PuAgRbSeS2 (P21/m); r2SCAN+rVV10; ωp: 0.51 eV; rms band velocity at the Fermi level: 0.95 ×10⁵ m/s; resistivity–mean free path product (ρλ): 220 ×10⁻¹⁶ Ω m²; smallest principal plasma frequency: 0.08 eV; Drude plasma energy (maximum over directions): 0.80 eV; product of resistivity and electron mean free path along the most favourable axis: 110 ×10⁻¹⁶ Ω m²
ZnSiO2 (P1); r²SCAN; mass per unit volume: 3.45 g cm⁻³; energy relative to competing phases: 39 meV/atom; cohesive energy per atom: 5.18 eV atom⁻¹; DOS at EF: 0.05 per eV per atom
BaGd2O4 (Fd-3m); r²SCAN; zz component of the Ba electric-field-gradient tensor in its principal axis system: 0.00 ×10²¹ V/m²; zz component of the Gd electric-field-gradient tensor in its principal axis system: -22.2 ×10²¹ V/m²; quadrupole asymmetry parameter for gadolinium: 0.00; unsigned quadrupole coupling constant (QCC) of Gd: 683 MHz; highest Gd NQR frequency: 341 MHz; zz component of the O electric-field-gradient tensor in its principal axis system: -2.11 ×10²¹ V/m²
Sn2CaAs2 (R-3m); r2SCAN+rVV10 (remark: metallic, and in good metals electrons carry most of the heat); K/μ: 1.40; P-wave velocity VP: 4.22 km/s; transverse sound velocity: 2.55 km/s; average acoustic velocity: 2.82 km/s; θD: 284 K; κph,min: 0.59 W/(m K)
AlScN2 (P3m1), at 7.5 gigapascals; r²SCAN; minimum optical phonon frequency ω_min at the Γ point (imaginary modes negative): 215.2 cm^-1; isotropic average of the lattice thermal conductivity tensor at 300 K: 80.07 W/(m K); lattice thermal conductivity perpendicular to the c axis at 300 K: 86.56 W/(m K); c-axis κ_lat at 300 K: 67.07 W/(m K); lattice thermal conductivity (κxx + κyy + κzz)/3 at 300 K with one isotope per element: 80.11 W/(m K)
LaMgPt4Al2 (R-3m); r²SCAN; interband imaginary permittivity ε″ at 0.5 eV: 51; interband imaginary permittivity ε″ at 0.75 eV: 54; interband imaginary permittivity ε″ at 1 eV: 55; interband imaginary permittivity ε″ at 1.25 eV: 36; interband imaginary permittivity ε″ at 1.5 eV: 34; interband imaginary permittivity ε″ at 2 eV: 20
Ca4Ni4Si3Ge (R3); MACE-MPA-0 (machine-learned potential); ΔEf: -0.55 eV atom⁻¹
Hg3SnS4 (P-43m), biaxially strained by +2% in the (001) plane, cell otherwise fixed; PBEsol (remark: doubtful: the gap is so narrow that the bands may be inverted); electron effective mass: 0.30 m_e
calcite (calcium carbonate); r²SCAN; ΔEf: -2.43 eV atom⁻¹ [measured: formation enthalpy = -1207 kJ/mol (trigonal)]
K2GeAs2 (Ibam), Ge vacancy, in the growth that favours it most; r2SCAN+rVV10 with HSE06 band edges; formation energy at the VBM for charge state -4: 7.92 eV
C14H8S2 (P21/c); r2SCAN+rVV10; bulk modulus B0: 12 GPa
Au3Pd3Fe2 (Pmmm); r²SCAN; DOS(EF): 0.37 per eV per atom
MgCl2/GaS heterobilayer; HSE06 with r2SCAN's spin-orbit shift; calculated band gap of the bottom layer: 3.30 eV; calculated band gap of the top layer: 7.44 eV
a-Hf2Si2N2O5, Mn substitutional on Si; HSE06 (remark: this method missed its lab check in oxides; a learned potential made the glass; only 3 of 6 sites gave a value); std. dev. over sites, vertical level vs. VBM, -1 → 0: 0.11 eV
BaSr3Np2N6 (C2/m); r2SCAN shifted to the HSE06 gap; index of refraction at 589 nm for light polarized 9° from the c-axis: 2.71; refractive index along the b axis at 589 nm: 2.77; n(589 nm) nearly ⊥ bc: 3.13
In8Pd4Ca (I4/mmm); r²SCAN (remark: metallic, and in good metals electrons carry most of the heat); K/μ: 2.44; P-wave velocity VP: 3.99 km/s; transverse sound velocity: 2.06 km/s; average acoustic velocity: 2.30 km/s; θD: 250 K; κph,min: 0.60 W/(m K)
AlMgLa2N (P4/mmm); r²SCAN; absorption cross section per particle volume (C_abs/V) for a small sphere immersed in water, 400 to 700 nm: 19 μm²/μm³; absorption cross section per particle volume (C_abs/V) for a small sphere immersed in water, 700 to 1350 nm: 6.3 μm²/μm³
TiMn2Ge (Fm-3m), (110)-oriented surface; r²SCAN; work function φ: 4.18 eV
AsTe2 (P-3m1); rev-vdW-DF2; mass per unit volume: 6.35 g cm⁻³; energy relative to competing phases: 12 meV/atom
YZrN2 (R-3m), gap: HSE06; an index that was given by hand (remark: with an index that was given by hand); reticle-induced offset in best focus between two pitches: 6.2 nm; thickness giving an optical density (OD) of 3 at a wavelength of 193 nm: 86 nm; photomask dense-line image contrast: 98.8 %; film refractive index at 193 nm: 1.66
NiVZr (Amm2); r²SCAN; closest V–Ni contact distance: 2.40 Å; dNN(V–V): 2.43 Å; closest Zr–Ni contact distance: 2.80 Å
V2Hf2SiGe (I4mm); LDA; DOS near EF (about ±0.2 eV): 0.523 states/eV per atom
InAu2Pd9 (P4/mmm); r²SCAN; orbital-resolved DOS at EF for Pd 4d (eV⁻¹ per Pd atom): 1.11; orbital-resolved DOS at EF for Au 5d (eV⁻¹ per Au atom): 0.15; orbital-resolved DOS at EF for In 5s (eV⁻¹ per In atom): 0.14; orbital-resolved DOS at EF for In 5p (eV⁻¹ per In atom): 0.18
ScBi (scandium bismuthide) (P63/mmc); r2SCAN+rVV10; mean atoms-in-molecules (AIM) charge on Sc: 1.54 e; mean atoms-in-molecules (AIM) charge on Bi: -1.54 e
LuMg3Rh4 (R-3m); r²SCAN; unscreened intraband plasma energy: 5.64 eV; minimum unscreened ħω_p over polarizations: 5.37 eV; first (lowest) plasmon energy: 13.74 eV; quasi-static Q_LSPR (−ε1/ε2) at 633 nm: 0.44; total solar absorptance of an opaque surface: 37 %; visible light transmission (VLT) through a 10 nm film: 32 %
IrSbAs (P21/c); r²SCAN; elastic stiffness C11: 275 GPa; elastic stiffness C12: 77.7 GPa; elastic stiffness C13: 79.7 GPa; elastic stiffness C22: 339 GPa; elastic stiffness C23: 68.6 GPa; elastic stiffness C33: 286 GPa
Au2Zr3Hf (P4mm), (110)-oriented surface, 4.6 Å thin film; PBEsol; DOS near EF (about ±0.2 eV): 1.423 states/eV per atom
AlIn3Sb3As (Cm); r²SCAN; hole effective mass mh* harmonically averaged over directions: 0.079 m_e
OsGd4Cl4 (C2/c); r2SCAN+rVV10; number of electrons in occupied 5d states per Gd atom: 1.9; VBM-referenced center of mass of the occupied Gd 5d partial DOS: -2.62 eV; number of electrons in occupied 4f states per Gd atom: 7.1; VBM-referenced center of mass of the occupied Gd 4f partial DOS: -5.72 eV; number of electrons in occupied 5d states per Os atom: 6.9; VBM-referenced center of mass of the occupied Os 5d partial DOS: -2.34 eV
PtY6Sb2 (P-62m); r2SCAN+rVV10; elastic stiffness C11: 117 GPa; elastic stiffness C12: 49.0 GPa; elastic stiffness C13: 49.4 GPa; elastic stiffness C33: 105 GPa; elastic stiffness C44: 49.7 GPa
TiSr6O8 (Fm-3m), mobile electrons; r2SCAN with spin–orbit coupling; thermopower S with 1e+18 carriers/cm³ at 900 K: -808 μV/K; thermopower S with 1e+19 carriers/cm³ at 900 K: -609 μV/K; thermopower S with 1e+20 carriers/cm³ at 900 K: -411 μV/K; thermopower S with 1e+21 carriers/cm³ at 900 K: -218 μV/K
YLi3As2 (P-3m1); PBEsol; second-order elastic constant C44: 50.26 GPa; Poisson's ratio from the Hill-averaged bulk and shear moduli: 0.171; polycrystalline longitudinal sound velocity: 5.400 km/s; speed of sound (shear waves, polycrystal): 3.403 km/s; θD from the mean sound velocity: 434.0 K